First-principles data

Compound  Space group  System  Method  Remark  Result
hexagonal gallium mononitride  -  magnesium–phosphorus defect pair (Mg(Ga)–P(N))  r2SCAN  Mg_Ga–P_N can rearrange into a lower defect  energy of the lowest-lying structure found with net charge -1 and pair distance 3.23 Å, referenced to the closest pair -0.50 eV; energy of the lowest-lying structure found with net charge -1 and pair distance 3.73 Å, referenced to the closest pair -0.36 eV; energy of the lowest-lying structure found with net charge -1 and pair distance 3.74 Å, referenced to the closest pair -0.33 eV; energy of the lowest-lying structure found with net charge -1 and pair distance 4.54 Å, referenced to the closest pair -0.28 eV
ScNiO3  R3  -  r²SCAN+U  -  net magnetic moment μ 0.20 Bohr magnetons per atom
AgLi2AsS4  I-42m  -  r2SCAN  -  hole effective mass in the ab plane 1.2 m₀; hole effective mass along [001] 3.3 m₀
AlZn2CuSe4  I-42m  promethium at the copper position (Pm(Cu))  r²SCAN with HSE06 band edges  -  number of unpaired spins in the +2 charge state (4f electrons not counted) 0.00; number of unpaired spins in the +1 charge state (4f electrons not counted) 1; number of unpaired spins in the 0 charge state (4f electrons not counted) 0.00
CuPrSrTe3  Cmcm  -  r²SCAN+rVV10  -  hole effective mass along [001] 0.33 m₀; hole mass along the a-axis 0.79 m₀; m_h* (∥ b) 1.3 m₀
Li3MnAsO6  C2  -  r²SCAN+U  -  E_f -2.01 eV/atom
PbN2H6F2  C2/m  -  r²SCAN+rVV10  -  electron effective mass m_n* (density of states) 1.1 m₀; electron effective density of states (Nc) at 300 K 3.1e+19 cm^-3; energy offset of the second conduction band from the first 1.68 eV; effective mass of a hole (m*_h) 1.6 m₀; valence-band density-of-states effective mass 3.2 m₀; effective density of states in the valence band at 300 K 1.4e+20 cm^-3
Ga2AuMg6  P-62m  -  r2SCAN  -  reflectivity for light of wavelength 450 nm 75 %; reflectivity for light of wavelength 550 nm 77 %; reflectivity for light of wavelength 633 nm 79 %; reflectivity for light of wavelength 650 nm 80 %
strontium zincate  P3121  holes  r²SCAN + SOC  -  highest power factor normalised by the relaxation time at 300 K 14 ×10¹⁰ W/(m K² s); highest power factor normalised by the relaxation time at 600 K 22 ×10¹⁰ W/(m K² s); highest power factor normalised by the relaxation time at 900 K 23 ×10¹⁰ W/(m K² s)
Pb3In3Ir4  P2/c  (2+2) SL  r2SCAN  -  E_f 0.03 eV/atom
La2Au3Zn5  Ibam  -  r2SCAN  -  bare conduction-electron plasma energy E_p 3.45 eV; smallest principal value of unscreened ħω_p 3.03 eV; lowest plasmon excitation energy 11.48 eV; negative of the ratio of the real to the imaginary part of the permittivity at 633 nm 0.79; α_s (opaque sample) 31 %; T_vis of a 10 nm film 33 %
Y3In  I4/mmm  -  r2SCAN  -  maximum integrated spin magnetization within an atomic sphere 0.36 μB
amorphous SrTiO3  -  F on O's site, mean over sites, Fermi level at the valence band's top, against F2 molecules and O2 molecules  HSE06  this method failed its lab check; a learned potential made the glass; the carrier often lies away from the defect  defect formation energy E_f in the -1 charge state 4.19 eV
Si2N2O(100) [Cmc21]/Ba2ZrO4(110) [I4/mmm], fit 2  -  -  r²SCAN+rVV10  -  shortest interatomic distance across the interface 1.63 Å
CrCeSbO6  P-31c  -  r²SCAN+U  -  avg. Bader charge (Ce) 2.53 e; avg. Bader charge (Cr) 1.90 e; avg. Bader charge (Sb) 3.06 e; avg. Bader charge (O) -1.25 e
Fm-3m CaSe(100) on P4/nmm LaCuOSe(100)  -  -  r²SCAN+rVV10 with HSE06 band edges  -  valence band offset (CaSe relative to LaCuOSe) -0.00814 eV; conduction band offset (CaSe relative to LaCuOSe) 0.214 eV
PuAgTe2  P-421m  -  r²SCAN+rVV10  -  ΔE_hull 33 meV per atom; atomization energy per atom 3.87 eV/atom; crystal density 8.24 g/cm3; SOC-corrected formation energy -0.865 eV/atom
Al7Au2Ca3  R-3m  -  r2SCAN  -  density of states at the Fermi level 0.38 per eV per atom
Fe2VTaSb2  Pm  -  r2SCAN  -  ΔE_hull 48 meV per atom; atomization energy per atom 4.65 eV/atom; crystal density 9.70 g/cm3; SOC-corrected formation energy -0.139 eV/atom
Bi3TlTe2I6  P-1  -  r²SCAN+rVV10  -  E_f -0.47 eV/atom
MnRu2Ge  P4/mmm  -  r2SCAN  -  bare conduction-electron plasma energy E_p 3.67 eV; smallest principal value of unscreened ħω_p 3.47 eV; lowest plasmon excitation energy 20.03 eV; α_s (opaque sample) 46 %; T_vis of a 10 nm film 21 %; hyperbolic bandwidth 0.00 eV
TiCuRbTe2Se  P21/m  -  r²SCAN+rVV10  -  average Bader volume per Rb atom 27.6 Å3; average Bader volume per Cu atom 14.5 Å3; average Bader volume per Ti atom 10.6 Å3; average Bader volume per Te atom 39.6 Å3; average Bader volume per Se atom 30.3 Å3
K3Ca(BO3)2  P-3m1  -  r²SCAN, with independent particles  -  extinction coefficient k of the film at 193 nm 0.07; real part of the film's complex refractive index at 193 nm 1.76
I-42d MgGeAs2(110) on P-4m2 AlGaAs2(100) [zincblende (110)]  -  -  HSE06  not checked against measurements  valence band offset (MgGeAs2 relative to AlGaAs2) -0.05 eV; conduction band offset (MgGeAs2 relative to AlGaAs2) -0.29 eV